{"compound": "zinc-blende ZnTe(110) grown on tetragonal InGaAs₂(100) [zincblende (110)]", "method": "r2SCAN+rVV10 with HSE06 band edges", "remark": "not checked against measurements", "valence band offset Ev(ZnTe) − Ev(InGaAs₂) [eV]": -0.26, "conduction band offset Ec(ZnTe) − Ec(InGaAs₂) [eV]": 1.21}
{"compound": "tetragonal Na₂H₄GaO₄Cl", "space_group": "P4/nmm, No. 129", "method": "GW (G0W0 from r2SCAN)", "computed direct band gap [eV]": 7.332}
{"compound": "Si0.34375Ge0.65625/Si0.5Ge0.5 on Ge(110)", "method": "HSE06+SOC", "conduction band offset Ec(Si₀.₅Ge₀.₅) − Ec(Si₀.₃₄₃₇₅Ge₀.₆₅₆₂₅) [eV]": -0.102, "valence band offset Ev(Si₀.₃₄₃₇₅Ge₀.₆₅₆₂₅) − Ev(Si₀.₅Ge₀.₅) [eV]": 0.093, "computed band gap Eg of Si₀.₃₄₃₇₅Ge₀.₆₅₆₂₅ [eV]": 0.902, "computed band gap Eg of Si₀.₅Ge₀.₅ [eV]": 0.893}
{"compound": "La2ZnAl", "space_group": "Fm-3m", "method": "r2SCAN meta-GGA", "La 5d partial density of states at the Fermi level per eV per La atom": 1.27, "La 4f partial density of states at the Fermi level per eV per La atom": 0.13, "Zn 3d partial density of states at the Fermi level per eV per Zn atom": 0.014, "Al 3p partial density of states at the Fermi level per eV per Al atom": 0.60}
{"compound": "orthorhombic LuAlSi", "space_group": "Cmcm, No. 63", "method": "r2SCAN meta-GGA", "ħΩ_p [eV]": 4.5, "vF,rms [×10⁶ m/s]": 0.74, "ω_log [meV]": 21, "Allen–Dynes root-mean-square phonon frequency ω2 [meV]": 27, "product λ⟨ω²⟩ of electron-phonon coupling strength and mean-square phonon energy [meV²]": 200, "energy below which phonons contribute 50% of the EPC constant λ [meV]": 26}
{"compound": "Ag2ZnSiS4", "space_group": "Pc", "system": "at 300 K", "method": "r2SCAN meta-GGA", "cubic anharmonic force as a percentage of the harmonic force at classical thermal displacements": 21, "four-phonon percentage of the total scattering rate of heat-carrying phonons": 25, "off-diagonal contribution to lattice thermal conductivity in percent": 22}
{"compound": "hexagonal SrMo₆Te₆", "space_group": "P6̄, No. 174", "method": "r2SCAN+rVV10", "bare Drude plasma energy [eV]": 1.63, "minimum principal-axis bare plasma energy ħω_p,min [eV]": 0.27, "lowest plasmon energy ħω_pl [eV]": 0.65, "interband absorption onset energy [eV]": 1.15, "width of the transparent region above the plasmon frequency [eV]": 0.50, "solar absorptivity of the opaque material [%]": 58}
{"compound": "Pd(001) on Al₂O₃(100) (β-gallia type)", "method": "r2SCAN+rVV10", "remark": "this method failed a lab check: a work of adhesion's change between two substrates", "interfacial cleavage energy [J/m²]": 0.860, "adhesion energy Wad (capped at twice the metal's surface energy) [J/m²]": 0.865, "θc [°]": 126, "experiment": "Pd on Al2O3 (α): work of adhesion 1.52 J/m² ((0001) face, liquid metal, in vacuum, sessile drop contact angle)"}
{"compound": "cubic YScZnIn(110) slab", "space_group": "F4̄3m, No. 216", "system": "10.0 Å thick layer", "method": "MS1", "work function φ [eV]": 3.77}
{"compound": "scandium aluminate perovskite(001) slab", "system": "terminated by 2 O, with O beneath, from the bulk band edges", "method": "HSE06 hybrid DFT", "surface electron affinity (EA) [eV]": 1.08}
{"compound": "Gd2MoO6", "space_group": "I41/acd", "method": "r2SCAN and HSE06", "highest infrared-active longitudinal optical mode frequency [cm-1]": 921}
{"compound": "MgAl2O4", "space_group": "R3m", "method": "r2SCAN meta-GGA", "elastic tensor component C11 [GPa]": 379, "elastic tensor component C12 [GPa]": 126, "elastic tensor component C13 [GPa]": 96.9, "elastic tensor component C33 [GPa]": 400, "elastic tensor component C44 [GPa]": 94.1, "elastic tensor component C14 [GPa]": -41.8}
{"compound": "tetragonal Ti₂VMo₅", "space_group": "I4/mmm, No. 139", "method": "r2SCAN meta-GGA", "free-carrier plasma frequency [eV]": 7.39, "rms electron group velocity at EF [×10⁵ m/s]": 5.46, "ρλ [×10⁻¹⁶ Ω m²]": 5.60, "lowest Drude plasma frequency [eV]": 7.33, "ħω_p (max) [eV]": 7.51, "resistivity scaling figure of merit ρλ for the best axis [×10⁻¹⁶ Ω m²]": 5.45}
{"compound": "amorphous SiO₂-SrO (42 mol% SrO, balance SiO₂)", "method": "a learned potential", "dens. [g/cc]": 3.321, "atom density [atoms/nm³]": 65.863, "mean coordination number (CN) of cations": 5.207}
{"compound": "monoclinic La₂Y₃Pt₂", "space_group": "C2/m, No. 12", "method": "r2SCAN meta-GGA", "rigidity modulus [GPa]": 23.9, "Young's modulus of elasticity [GPa]": 61.7, "transverse contraction ratio": 0.29, "crystallographic density Dx [g/cc]": 7.71, "bulk modulus B [GPa]": 48.9, "universal anisotropy": 0.05}
{"compound": "monoclinic Na₃Rh₂NpS₆", "space_group": "C2/m, No. 12", "method": "r2SCAN meta-GGA", "electron DOS effective mass [m_0]": 1.9, "effective conduction band density of states (300 K) [per cm³]": 6.7e+19, "spacing of the two lowest conduction bands in the spin channel of the CBM [eV]": 0.13, "hole mass [m_0]": 2.3, "mh* (DOS) [m_0]": 3.4, "effective DOS Nv (T = 300 K) [per cm³]": 1.6e+20}
{"compound": "NiSe", "space_group": "R-3m", "system": "sheet, 3 layers", "method": "r2SCAN+D3(BJ)", "cleavage energy [J/m²]": 0.59}
{"compound": "orthorhombic RuPd₄PtSi₃", "space_group": "Amm2, No. 38", "method": "MACE-MPA-0 (machine-learned potential)", "cell volume per atom [A^3/atom]": 14.3}
{"compound": "CaRhBi", "space_group": "Pnma", "method": "r2SCAN meta-GGA", "nearest-neighbour Rh–Bi distance [angstrom]": 2.73, "nearest-neighbour Ca–Rh distance [angstrom]": 3.13}
{"compound": "Ba3GeO", "space_group": "Pm-3m", "method": "DFT (PBEsol)", "longitudinal sound velocity vl (polycrystalline) [km/s]": 3.780, "vt (polycrystal) [km/s]": 2.236, "Debye temperature from elastic constants [K]": 236.4}
{"compound": "monoclinic Sr₂UVO₆", "space_group": "P2₁/c, No. 14", "method": "r2SCAN+U", "average electron effective mass [m_0]": 5.80}
{"compound": "orthorhombic TaPt₃", "space_group": "Pmmn, No. 59", "method": "PBEsol+SOC", "(1/ρ)(dρ/dT) at 300 K [% per K]": 0.35, "volume resistivity at 77 K [μΩ cm]": 8.1, "8 nm wire resistivity at 300 K along the best of three axes [μΩ cm]": 48, "current-weighted electron mean free path at 300 K [nm]": 4.9, "Drude relaxation time at 300 K [fs]": 11, "κe (Wiedemann–Franz, 300 K) [W/(m K)]": 16}
{"compound": "monoclinic Y₆Sn₂SbSe₃", "space_group": "C2/m, No. 12", "method": "r2SCAN+rVV10", "electric field gradient Vzz at Sb [×10²¹ V/m²]": 2.70, "quadrupole asymmetry parameter for antimony": 0.33, "absolute value of eQV_zz/h at the antimony nucleus [MHz]": 35.4, "highest nuclear quadrupole resonance frequency of antimony [MHz]": 10.4}
{"compound": "monoclinic ordered W₀.₂₅Mo₀.₇₅SeTe", "space_group": "Cm, No. 8", "system": "2D form, 2L", "method": "HSE06+D3", "cleavage energy [J/m²]": 0.41}